Calculated properties

We ran r2SCAN+D3(BJ)-ATM on VAl3O4Cl4 [Fmm2] and found that its largest spin moment on one atom is 1.608 μB.